When CuIn₃As₂S₂ (P4̄m2) is calculated with SevenNet-l3i5 (machine-learned potential), the formation energy from the elements is -0.34 eV/atom.
We ran r²SCAN on V4Mo3Al (R3m) and found that its formation energy from the elements is -0.13 eV/atom.
When W₂CoAg₄Cu (P4/mmm) is calculated with r²SCAN, the formation energy from the elements is 0.93 eV/atom.
We ran HSE on CaAuZn (Pnma) and found that its formation energy from the elements is -0.60 eV/atom.